Calculated properties

compound, space group, case, theory, result, lab value
Mo1 Ni1 Rh1, Imm2, -, r2SCAN meta-GGA, "electrons per atom (filled shells, Mo 4d) 5.2; band centre from the Fermi level (filled shells, Mo 4d) -2.97 eV; electrons per atom (filled shells, Ni 3d) 8.8; band centre from the Fermi level (filled shells, Ni 3d) -1.89 eV; electrons per atom (filled shells, Rh 4d) 8.2; band centre from the Fermi level (filled shells, Rh 4d) -3.17 eV", -
AuGa2, Fm-3m, -, r²SCAN0, lattice constant a 6.033 Å, a = 6.06 Å (C1 (fluorite or antifluorite type))
Ag4 Au1 Ba7, Cm, -, r2SCAN meta-GGA, plasma frequency 1.97 eV; rms Fermi velocity 3.02 ×10⁵ m/s; resistivity times mean free path 40.8 ×10⁻¹⁶ Ω m²; lowest plasma frequency 1.84 eV; highest plasma frequency 2.17 eV; resistivity times mean free path along best axis 34.3 ×10⁻¹⁶ Ω m², -
"tetragonal AlInAs₂(100) [zincblende (110)] covered by cubic CaSe(100), lattice match 2", -, -, r²SCAN+rVV10, work of separation 0.332 J/m²; shortest distance across 2.58 Å; interface dipole -1.01 eV, -
orthorhombic Ge₂ON₂(110) covered by rhombohedral MnTiO₃(011̄2), -, -, r²SCAN+rVV10, work of separation 2.32 J/m²; shortest distance across 1.78 Å; interface dipole -0.599 eV, -
Pd3 Se8 Ta2, Pbam, "Br(Se) defect, 4h site at (0.07, 0.38, 0.5)", r²SCAN with HSE06 band edges, zero phonon line (hole capture at charge 0) 0.84 eV; relaxation energy (hole capture at charge 0) 0.07 eV; emission peak if radiative (hole capture at charge 0) 0.77 eV; emission width at 300 K (hole capture at charge 0) 0.14 eV, -
Ba1 La2 O5 Pt1, P4/mbm, holes in the valence band, HSE06 + spin-orbit coupling, Seebeck coefficient at 900 K (doping 1e+18 per cm³) 801 μV/K; Seebeck coefficient at 900 K (doping 1e+19 per cm³) 603 μV/K; Seebeck coefficient at 900 K (doping 1e+20 per cm³) 405 μV/K; Seebeck coefficient at 900 K (doping 1e+21 per cm³) 207 μV/K, -
Bi1 Mg1 O5 Ta1, Pbca, -, r²SCAN shifted to the HSE06 gap, refractive index at long wavelengths 2.15; electronic permittivity 4.62; refractive index at 589 nm 2.21; birefringence at long wavelengths 0.020; birefringence at 589 nm 0.028; Abbe number 26, -
O6 Sb2 W1(100) slab, P1̄, "terminated by O over Sb, from the bulk band edges", HSE06 hybrid DFT, surface electron affinity 4.61 eV, -
MgRh5P, P4/mmm, -, MS-B86bl, energy of formation -0.36 eV/atom, -
Ba1 Ga2 Zn2, P4/nmm, -, r2SCAN meta-GGA, interband ε2 (0.5 eV) 30; interband ε2 (0.75 eV) 21; interband ε2 (1 eV) 23; interband ε2 (1.25 eV) 26; interband ε2 (1.5 eV) 19; interband ε2 (2 eV) 15, -
Cl6 Hg1 Pd1 Tl2, C2/m, -, r²SCAN+rVV10, energy above hull 21 meV/atom; cohesive energy 2.74 eV/atom; density 5.60 g/cm³; formation energy with spin-orbit coupling -0.928 eV/atom, -
Mn1 Se5 Sn1 Sr2, Cmc2₁, -, r²SCAN+rVV10, electron mass (along c) 0.21 m_e; electron mass (along a) 0.22 m_e; electron mass (along b) 0.30 m_e, -
Gd1 O4 Sb1, P2₁/c, -, HSE06 hybrid DFT, calculated least direct gap 4.31 eV; calculated band gap with spin-orbit coupling 4.26 eV, -
Mg2 Se4 Zr1, Cmmm, -, r²SCAN+rVV10, net moment 0.00 μB/atom, -
In2 S1 Se1, R3m, -, HSE06 + spin-orbit coupling, undoped conductivity over relaxation time (300 K) 0.00026 ×10¹⁸ per Ω m s; undoped conductivity over relaxation time (600 K) 0.084 ×10¹⁸ per Ω m s; undoped conductivity over relaxation time (900 K) 0.77 ×10¹⁸ per Ω m s, -
Lu4O4Se3, Amm2, -, r2SCAN meta-GGA, mean electron mass 0.20 m_e, -
Ag1 Ca1 Pd1 Si2(100) slab, I4̄m2, t_film = 10.5 Å, r2SCAN meta-GGA, work function 4.11 eV, -
La3In5TaO14, P321, -, r2SCAN meta-GGA, density 6.63 g/cm³; energy above competing phases 183 meV/atom; cohesive energy 5.59 eV/atom; states at Fermi level 0.04 per eV per atom, -
Ge1 K4 Sn1 Zn2, Amm2, -, r2SCAN meta-GGA, mean electron mass 0.75 m_e, -
YZnIn6, P4/mmm, -, r2SCAN meta-GGA, resistivity times mean free path along worst axis 12.4 ×10⁻¹⁶ Ω m², -
Ba2 Mg6 Zn1, C2/m, -, r2SCAN meta-GGA, mean Bader basin volume (Ba) 32.6 Å³; mean Bader basin volume (Mg) 26.3 Å³; mean Bader basin volume (Zn) 42.8 Å³, -
Ga2 O6 Pt1 Sr1, R3̄, -, BEEF-vdW, volume 14.2 Å³/atom, -
Ga1 Ni14 Ta1, P4/mmm, -, r²SCAN + spin-orbit coupling, "orbital moments (spins along c, Ta) -0.007 μB", -
Sr5Zn2Sn, I4/mcm, -, r2SCAN meta-GGA, magnetisation 0.030 T; spin polarisation at Fermi level 35 %, -
hexagonal BaAgSb(0001) covered by hexagonal MoTe₂(0001), -, -, r²SCAN+rVV10, work of separation 0.543 J/m²; shortest distance across 3.44 Å; interface dipole 2.89 eV, -
Nb1 Rh6 W1, P6̄m2, -, r2SCAN meta-GGA, mean Bader basin volume (Nb) 11.8 Å³; mean Bader basin volume (W) 13.3 Å³; mean Bader basin volume (Rh) 14.8 Å³, -
Fe1 O11 P3(101̄) slab, C2/c, terminated by O over O, r²SCAN+U, outer atoms move out from slab middle (O) 0.29 Å, -
Au6LiAg, Cmmm, -, mBEEF, density of states within about 0.4 eV of the Fermi level 0.254 states/eV per atom; energy of mixing from Au3Ag and Au3Li in the I4/mmm structure 6.810 meV/atom, -
Er1 Na1 Se2, R3̄m, -, r2SCAN meta-GGA, mean phonon frequency (Na) 144 cm-1; mean phonon frequency (Er) 102 cm-1; mean phonon frequency (Se) 137 cm-1, -
Co1 Fe3 Y2, R3̄m, -, r2SCAN meta-GGA, mean Bader basin volume (Y) 15.1 Å³; mean Bader basin volume (Fe) 16.9 Å³; mean Bader basin volume (Co) 17.7 Å³, -
Mn1 Po4 Sn1 Tl2, I4̄2m, -, r²SCAN+rVV10, field gradient Vzz (Mn) -0.175 ×10²¹ V/m²; field gradient's asymmetry (Mn) 0.00; quadrupole coupling size (Mn) 1.40 MHz; highest NQR line (Mn) 0.419 MHz; field gradient Vzz (Tl) 2.45 ×10²¹ V/m²; field gradient's asymmetry (Tl) 0.41, -